Calculated properties

We ran r2SCAN meta-GGA on Li5ReN4 (Pmmn) and found that its 50 K vibrational entropy is 6 J/(mol K), its 100 K vibrational entropy is 26 J/(mol K), its 200 K vibrational entropy is 86 J/(mol K), its 298 K vibrational entropy is 147 J/(mol K), its 600 K vibrational entropy is 289 J/(mol K) and its 1000 K vibrational entropy is 408 J/(mol K).
When C4H4CuN4O6 (Pmna) is calculated with r²SCAN+rVV10, the 50 K vibrational entropy is 36 J/(mol K), the 100 K vibrational entropy is 97 J/(mol K), the 200 K vibrational entropy is 198 J/(mol K), the 298 K vibrational entropy is 277 J/(mol K), the 600 K vibrational entropy is 471 J/(mol K) and the 1000 K vibrational entropy is 661 J/(mol K).
We ran r2SCAN meta-GGA on CuNbO3 (P21/c) and found that its 50 K vibrational entropy is 10.5 J/(mol K), its 100 K vibrational entropy is 33.5 J/(mol K), its 200 K vibrational entropy is 78.5 J/(mol K), its 298 K vibrational entropy is 115.0 J/(mol K), its 600 K vibrational entropy is 192.0 J/(mol K) and its 1000 K vibrational entropy is 253.0 J/(mol K).
When BaMnSe2 (P21/c) is calculated with r²SCAN+rVV10, the 50 K vibrational entropy is 26.0 J/(mol K), the 100 K vibrational entropy is 68.0 J/(mol K), the 200 K vibrational entropy is 127.2 J/(mol K), the 298 K vibrational entropy is 164.8 J/(mol K), the 600 K vibrational entropy is 233.2 J/(mol K) and the 1000 K vibrational entropy is 284.0 J/(mol K).
We ran r²SCAN+U on MnHfF6 (R-3) and found that its 50 K vibrational entropy is 26.4 J/(mol K), its 100 K vibrational entropy is 76.8 J/(mol K), its 200 K vibrational entropy is 163.2 J/(mol K), its 298 K vibrational entropy is 227.2 J/(mol K), its 600 K vibrational entropy is 354.4 J/(mol K) and its 1000 K vibrational entropy is 453.6 J/(mol K).
We ran r²SCAN+U on farringtonite-type Co3(PO4)2 (P21/c) and found that its 50 K vibrational entropy is 14 J/(mol K), its 100 K vibrational entropy is 56 J/(mol K), its 200 K vibrational entropy is 147 J/(mol K), its 298 K vibrational entropy is 225 J/(mol K), its 600 K vibrational entropy is 403 J/(mol K) and its 1000 K vibrational entropy is 554 J/(mol K).
When K4ZnP2 (R-3m) is calculated with r²SCAN+rVV10, the 50 K vibrational entropy is 44.1 J/(mol K), the 100 K vibrational entropy is 116.9 J/(mol K), the 200 K vibrational entropy is 217.7 J/(mol K), the 298 K vibrational entropy is 282.8 J/(mol K), the 600 K vibrational entropy is 401.8 J/(mol K) and the 1000 K vibrational entropy is 490.0 J/(mol K).
We ran r2SCAN meta-GGA on caesium hexafluorosilicate (Cs2SiF6) (Fm-3m) and found that its 50 K vibrational entropy is 49.5 J/(mol K), its 100 K vibrational entropy is 108.9 J/(mol K), its 200 K vibrational entropy is 197.1 J/(mol K), its 298 K vibrational entropy is 262.8 J/(mol K), its 600 K vibrational entropy is 401.4 J/(mol K) and its 1000 K vibrational entropy is 511.2 J/(mol K).
We ran r2SCAN meta-GGA on Co4Ga3Al (P4/mmm) and found that its 50 K vibrational entropy is 8.8 J/(mol K), its 100 K vibrational entropy is 50.4 J/(mol K), its 200 K vibrational entropy is 142.4 J/(mol K), its 298 K vibrational entropy is 211.2 J/(mol K), its 600 K vibrational entropy is 343.2 J/(mol K) and its 1000 K vibrational entropy is 444.0 J/(mol K).
We ran r2SCAN meta-GGA on NaSm2IrO6 (P21/c) and found that its 50 K vibrational entropy is 19 J/(mol K), its 100 K vibrational entropy is 61 J/(mol K), its 200 K vibrational entropy is 148 J/(mol K), its 298 K vibrational entropy is 220 J/(mol K), its 600 K vibrational entropy is 374 J/(mol K) and its 1000 K vibrational entropy is 496 J/(mol K).
When nickel sulphate (NiSO4) (P21/m) is calculated with r²SCAN+U+rVV10, the 50 K vibrational entropy is 6.6 J/(mol K), the 100 K vibrational entropy is 24.6 J/(mol K), the 200 K vibrational entropy is 64.2 J/(mol K), the 298 K vibrational entropy is 98.4 J/(mol K), the 600 K vibrational entropy is 178.2 J/(mol K) and the 1000 K vibrational entropy is 247.2 J/(mol K). When NiSO4 (Cmcm) is measured, the standard entropy is 92 J/(mol K) (298.15 K).
When pseudo-hollandite RbCr5Se8 is calculated with r2SCAN meta-GGA, the 50 K vibrational entropy is 52 J/(mol K), the 100 K vibrational entropy is 161 J/(mol K), the 200 K vibrational entropy is 346 J/(mol K), the 298 K vibrational entropy is 473 J/(mol K), the 600 K vibrational entropy is 708 J/(mol K) and the 1000 K vibrational entropy is 886 J/(mol K).
When Ba2SrB6O12 (R-3c) is calculated with r2SCAN meta-GGA, the 50 K vibrational entropy is 40 J/(mol K), the 100 K vibrational entropy is 124 J/(mol K), the 200 K vibrational entropy is 265 J/(mol K), the 298 K vibrational entropy is 378 J/(mol K), the 600 K vibrational entropy is 640 J/(mol K) and the 1000 K vibrational entropy is 874 J/(mol K).
We ran r²SCAN+rVV10 on orthorhombic germanium(II) sulfide (GeS) and found that its 50 K vibrational entropy is 7.8 J/(mol K), its 100 K vibrational entropy is 22.8 J/(mol K), its 200 K vibrational entropy is 48.0 J/(mol K), its 298 K vibrational entropy is 65.8 J/(mol K), its 600 K vibrational entropy is 99.2 J/(mol K) and its 1000 K vibrational entropy is 124.4 J/(mol K). Experimentally, it has a standard entropy of 17 cal/(mol K) (298.15 K).
We ran r2SCAN meta-GGA on Sr3MgGe2O8 (C2/c) and found that its 50 K vibrational entropy is 28 J/(mol K), its 100 K vibrational entropy is 95 J/(mol K), its 200 K vibrational entropy is 223 J/(mol K), its 298 K vibrational entropy is 323 J/(mol K), its 600 K vibrational entropy is 536 J/(mol K) and its 1000 K vibrational entropy is 706 J/(mol K).
We ran r2SCAN meta-GGA on KSb(PO4)2 (R-3) and found that its 50 K vibrational entropy is 20 J/(mol K), its 100 K vibrational entropy is 62 J/(mol K), its 200 K vibrational entropy is 146 J/(mol K), its 298 K vibrational entropy is 217 J/(mol K), its 600 K vibrational entropy is 378 J/(mol K) and its 1000 K vibrational entropy is 517 J/(mol K).
We ran r²SCAN+U on BaV3O8 (P-1) and found that its 50 K vibrational entropy is 25 J/(mol K), its 100 K vibrational entropy is 74 J/(mol K), its 200 K vibrational entropy is 172 J/(mol K), its 298 K vibrational entropy is 252 J/(mol K), its 600 K vibrational entropy is 427 J/(mol K) and its 1000 K vibrational entropy is 571 J/(mol K).
We ran r2SCAN meta-GGA on ZnTiNb2O8 (P2) and found that its 50 K vibrational entropy is 12 J/(mol K), its 100 K vibrational entropy is 50 J/(mol K), its 200 K vibrational entropy is 142 J/(mol K), its 298 K vibrational entropy is 222 J/(mol K), its 600 K vibrational entropy is 401 J/(mol K) and its 1000 K vibrational entropy is 546 J/(mol K).
When Na2Cu2TeO6 (C2/m) is calculated with r2SCAN meta-GGA, the 50 K vibrational entropy is 13 J/(mol K), the 100 K vibrational entropy is 53 J/(mol K), the 200 K vibrational entropy is 143 J/(mol K), the 298 K vibrational entropy is 221 J/(mol K), the 600 K vibrational entropy is 388 J/(mol K) and the 1000 K vibrational entropy is 522 J/(mol K).
We ran r²SCAN+U on Cr-jarosite KCr3(SO4)2(OH)6 and found that its 50 K vibrational entropy is 18 J/(mol K), its 100 K vibrational entropy is 78 J/(mol K), its 200 K vibrational entropy is 218 J/(mol K), its 298 K vibrational entropy is 351 J/(mol K), its 600 K vibrational entropy is 666 J/(mol K) and its 1000 K vibrational entropy is 944 J/(mol K).
We ran r2SCAN meta-GGA on cubic Mg3B7O13Br boracite and found that its 50 K vibrational entropy is 22 J/(mol K), its 100 K vibrational entropy is 62 J/(mol K), its 200 K vibrational entropy is 168 J/(mol K), its 298 K vibrational entropy is 274 J/(mol K), its 600 K vibrational entropy is 559 J/(mol K) and its 1000 K vibrational entropy is 826 J/(mol K).
When GaAl3O6 (P-1) is calculated with r2SCAN meta-GGA, the 50 K vibrational entropy is 3 J/(mol K), the 100 K vibrational entropy is 18 J/(mol K), the 200 K vibrational entropy is 69 J/(mol K), the 298 K vibrational entropy is 125 J/(mol K), the 600 K vibrational entropy is 262 J/(mol K) and the 1000 K vibrational entropy is 380 J/(mol K).
When Pt3Ga7 (Im-3m) is calculated with r2SCAN meta-GGA, the 50 K vibrational entropy is 49 J/(mol K), the 100 K vibrational entropy is 146 J/(mol K), the 200 K vibrational entropy is 291 J/(mol K), the 298 K vibrational entropy is 385 J/(mol K), the 600 K vibrational entropy is 555 J/(mol K) and the 1000 K vibrational entropy is 682 J/(mol K).
We ran r2SCAN meta-GGA on SrNiSn3 (I4mm) and found that its 50 K vibrational entropy is 32.0 J/(mol K), its 100 K vibrational entropy is 86.5 J/(mol K), its 200 K vibrational entropy is 161.5 J/(mol K), its 298 K vibrational entropy is 209.0 J/(mol K), its 600 K vibrational entropy is 295.0 J/(mol K) and its 1000 K vibrational entropy is 358.0 J/(mol K).